Mg6Rh2Au [P-3m1] by r2SCAN meta-GGA → average Bader volume of Mg 6.5 Å^3, average Bader volume of Rh 41.8 Å^3, average Bader volume of Au 31.3 Å^3
Sr2InGa3 [Cm] by r2SCAN meta-GGA → average Bader volume of Sr 20.4 Å^3, average Bader volume of In 30.5 Å^3, average Bader volume of Ga 26.4 Å^3
LiYMo3O8 [P3m1] by r2SCAN+U → average Bader volume of Li 2.7 Å^3, average Bader volume of Y 13.2 Å^3, average Bader volume of Mo 10.7 Å^3, average Bader volume of O 14.0 Å^3
C13H6F5NO2 [P-1] by r2SCAN+rVV10 → average Bader volume of C 8.9 Å^3, average Bader volume of H 4.7 Å^3, average Bader volume of O 14.8 Å^3, average Bader volume of N 13.2 Å^3, average Bader volume of F 15.2 Å^3
HfTaCu2Si4 [P4mm] by r2SCAN meta-GGA → average Bader volume of Hf 13.3 Å^3, average Bader volume of Ta 14.3 Å^3, average Bader volume of Cu 11.8 Å^3, average Bader volume of Si 16.1 Å^3
Au4In3Si [Pmm2] by r2SCAN meta-GGA → average Bader volume of Au 22.7 Å^3, average Bader volume of In 18.0 Å^3, average Bader volume of Si 16.0 Å^3
RbCeSe2 [R-3m] by r2SCAN+rVV10 → average Bader volume of Rb 29.0 Å^3, average Bader volume of Ce 21.7 Å^3, average Bader volume of Se 40.5 Å^3
Li2(UO2)3(P2O7)2 [P-1] by r2SCAN meta-GGA → average Bader volume of Li 3.5 Å^3, average Bader volume of U 14.9 Å^3, average Bader volume of P 2.8 Å^3, average Bader volume of O 16.6 Å^3